compound	space group	method	result
tetragonal Rh-Au-Zn-Ga compound Rh<sub>4</sub>AuZnGa<sub>2</sub>	P4/mmm, No. 123	r2SCAN	states at the Fermi level per eV per atom of its element (Rh 4d) 1.27; states at the Fermi level per eV per atom of its element (Au 5d) 0.61; states at the Fermi level per eV per atom of its element (Zn 3d) 0.015; states at the Fermi level per eV per atom of its element (Ga 4s) 0.033; states at the Fermi level per eV per atom of its element (Ga 4p) 0.14
tetragonal AgAs<sub>2</sub>Ga<sub>3</sub>Se<sub>2</sub>	P-4m2, No. 115	r2SCAN	electron Frohlich coupling 0.120; electron polaron binding 3.2 meV; electron polaron mass 0.062 m_e; hole Frohlich coupling 0.332; hole polaron binding 8.8 meV; hole polaron mass 0.60 m_e
CdAl4As4S	R3m	r2SCAN	largest Pockels coefficient 1.66 pm/V; largest n3r 35.1 pm/V; largest n3r over the permittivity along the field 3.47 pm/V
monoclinic mercury indium sulfide (HgInS)	C2/m, No. 12	r²SCAN+rVV10	energy above hull 82 meV/atom; cohesive energy 2.54 eV/atom; density 6.95 g/cm³; formation energy with spin-orbit coupling -0.367 eV/atom